Calculated properties

AlB3N4 (P-4m2, no. 115), -1.5% uniaxial strain along [110]; PET-OMat-S (machine-learned potential); average lattice thermal conductivity at 300 K: 200.6 W/m-K; κ_ph(300 K) perpendicular to the c axis: 236.1 W/m-K; lattice thermal conductivity in the c direction at 300 K: 129.5 W/m-K; isotropic average of the lattice thermal conductivity tensor at 300 K in the absence of isotopic disorder: 223.8 W/m-K